NiRhTaO₆ [No. 102], at 300 K / r2SCAN+U / phonon frequency below which 50% of the heat is carried 64 cm⁻¹ / phonon frequency below which 90% of the heat is carried 201 cm⁻¹
perovskite LaRhO₃, at 600 K / DFT-r2SCAN / phonon frequency below which 50% of the heat is carried 66 cm⁻¹ / phonon frequency below which 90% of the heat is carried 211 cm⁻¹
DySBr [No. 59], at 300 K / r2SCAN+rVV10 / phonon frequency below which 50% of the heat is carried 47 cm⁻¹ / phonon frequency below which 90% of the heat is carried 179 cm⁻¹
Ba₃ThSe₇ [No. 44], at 600 K / r2SCAN+rVV10 / phonon frequency below which 50% of the heat is carried 31 cm⁻¹ / phonon frequency below which 90% of the heat is carried 80 cm⁻¹
MgAl₂S₄ [No. 166], at 600 K / r2SCAN+rVV10 / phonon frequency below which 50% of the heat is carried 90 cm⁻¹ / phonon frequency below which 90% of the heat is carried 175 cm⁻¹
CsFe₂Se₃ [No. 63], at 300 K / r2SCAN+rVV10 / phonon frequency below which 50% of the heat is carried 41 cm⁻¹ / phonon frequency below which 90% of the heat is carried 168 cm⁻¹
C11b WSi₂, at 600 K / DFT-r2SCAN / phonon frequency below which 50% of the heat is carried 121 cm⁻¹ / phonon frequency below which 90% of the heat is carried 334 cm⁻¹
ZnRu₂O₆ [No. 150], at 300 K / DFT-r2SCAN / phonon frequency below which 50% of the heat is carried 66 cm⁻¹ / phonon frequency below which 90% of the heat is carried 171 cm⁻¹
Mg2Ta2VO8 [C2/c], at 600 K / r2SCAN+U / phonon frequency below which 50% of the heat is carried 57 cm⁻¹ / phonon frequency below which 90% of the heat is carried 292 cm⁻¹
stannite-type Cu₂ZnSnS₄, at 600 K / DFT-r2SCAN / phonon frequency below which 50% of the heat is carried 38 cm⁻¹ / phonon frequency below which 90% of the heat is carried 82 cm⁻¹
NiSO₄ [No. 31], at 600 K / r2SCAN+U / phonon frequency below which 50% of the heat is carried 77 cm⁻¹ / phonon frequency below which 90% of the heat is carried 175 cm⁻¹
Al₂GeSe [No. 122], at 300 K / DFT-r2SCAN / phonon frequency below which 50% of the heat is carried 49 cm⁻¹ / phonon frequency below which 90% of the heat is carried 115 cm⁻¹
Pd4Se [P-421c], at 300 K / DFT-r2SCAN / phonon frequency below which 50% of the heat is carried 41 cm⁻¹ / phonon frequency below which 90% of the heat is carried 115 cm⁻¹
GeAsP [No. 4], at 600 K / r2SCAN+rVV10 / phonon frequency below which 50% of the heat is carried 41 cm⁻¹ / phonon frequency below which 90% of the heat is carried 95 cm⁻¹
SmTaO4 [P2/c], at 600 K / DFT-r2SCAN / phonon frequency below which 50% of the heat is carried 66 cm⁻¹ / phonon frequency below which 90% of the heat is carried 356 cm⁻¹
Na₂SrP₄O₁₂ [No. 125], at 300 K / DFT-r2SCAN / phonon frequency below which 50% of the heat is carried 61 cm⁻¹ / phonon frequency below which 90% of the heat is carried 457 cm⁻¹
Cu₂Al₂SeS₃ [No. 5], at 600 K / DFT-r2SCAN / phonon frequency below which 50% of the heat is carried 35 cm⁻¹ / phonon frequency below which 90% of the heat is carried 65 cm⁻¹
KFeSe₂ [No. 15], at 300 K / r2SCAN+rVV10 / phonon frequency below which 50% of the heat is carried 41 cm⁻¹ / phonon frequency below which 90% of the heat is carried 237 cm⁻¹
CaO₂ [No. 71], at 300 K / DFT-r2SCAN / phonon frequency below which 50% of the heat is carried 127 cm⁻¹ / phonon frequency below which 90% of the heat is carried 266 cm⁻¹
LuCuS2 [Pnma], at 300 K / DFT-r2SCAN / phonon frequency below which 50% of the heat is carried 36 cm⁻¹ / phonon frequency below which 90% of the heat is carried 102 cm⁻¹
karrooite (MgTi₂O₅), at 600 K / DFT-r2SCAN / phonon frequency below which 50% of the heat is carried 80 cm⁻¹ / phonon frequency below which 90% of the heat is carried 316 cm⁻¹
Sr₂EuCu₂GaO₇ [No. 46], at 600 K / DFT-r2SCAN / phonon frequency below which 50% of the heat is carried 64 cm⁻¹ / phonon frequency below which 90% of the heat is carried 340 cm⁻¹
MgFe₃Cr₈O₁₆ [No. 115], at 600 K / r2SCAN+U / phonon frequency below which 50% of the heat is carried 65 cm⁻¹ / phonon frequency below which 90% of the heat is carried 212 cm⁻¹
Pd₂₁Ge₈ [No. 88], at 300 K / DFT-r2SCAN / phonon frequency below which 50% of the heat is carried 29 cm⁻¹ / phonon frequency below which 90% of the heat is carried 118 cm⁻¹
BaSrMnS₃ [No. 62], at 300 K / r2SCAN+rVV10 / phonon frequency below which 50% of the heat is carried 48 cm⁻¹ / phonon frequency below which 90% of the heat is carried 116 cm⁻¹
2H-WS₂, at 300 K / r2SCAN+rVV10 / phonon frequency below which 50% of the heat is carried 106 cm⁻¹ / phonon frequency below which 90% of the heat is carried 143 cm⁻¹
AgMgCrF₆ [No. 163], at 300 K / r2SCAN+U / phonon frequency below which 50% of the heat is carried 57 cm⁻¹ / phonon frequency below which 90% of the heat is carried 257 cm⁻¹
TbPO₄ [No. 141], at 600 K / DFT-r2SCAN / phonon frequency below which 50% of the heat is carried 72 cm⁻¹ / phonon frequency below which 90% of the heat is carried 178 cm⁻¹
YMn₃(BO₃)₄ [No. 146], at 300 K / r2SCAN+U / phonon frequency below which 50% of the heat is carried 78 cm⁻¹ / phonon frequency below which 90% of the heat is carried 233 cm⁻¹
V₅O₁₂ [No. 5], at 300 K / r2SCAN+U / phonon frequency below which 50% of the heat is carried 63 cm⁻¹ / phonon frequency below which 90% of the heat is carried 667 cm⁻¹
K₃B₆O₁₀Cl [No. 160], at 300 K / DFT-r2SCAN / phonon frequency below which 50% of the heat is carried 67 cm⁻¹ / phonon frequency below which 90% of the heat is carried 548 cm⁻¹
Ba₂Cu₂Cd₂S₅ [No. 12], at 300 K / DFT-r2SCAN / phonon frequency below which 50% of the heat is carried 41 cm⁻¹ / phonon frequency below which 90% of the heat is carried 93 cm⁻¹